compound, space group, functional, result
Cs3SO4H, "P-43m, No. 215", B1WC, unit cell volume (9 atoms) 207.6 Å³; volume per atom 23.06 Å³
B1 CdO, -, LDA, unit cell volume 101.7 Å³; number of atoms in the cell 8; volume per atom 12.72 Å³
IrSn2NaS6, "C2/m, No. 12", PBE, unit cell volume 498.4 Å³; number of atoms in the cell 20
In4GeBi2Te, "I-42m, No. 121", PET-OMAD-S+D3(BJ) (machine-learned potential), unit cell volume (Z = 2) 539.3 Å³
GaZn2AlSr, "Imm2, No. 44", r2SCAN, unit cell volume 202.4 Å³; number of atoms in the cell 10
MgPbSeTe, "P3m1, No. 156", PET-MAD-S 1.6 (machine-learned potential), unit cell volume 146.6 Å³; number of atoms in the cell 4
Bi2PbTe4, "I-4m2, No. 119", GFN1-xTB (tight binding), unit cell volume (Z = 2) 452.7 Å³; volume per atom 32.33 Å³
AuCaSrP, "F-43m, No. 216", LDA, unit cell volume 366.7 Å³; number of atoms in the cell 16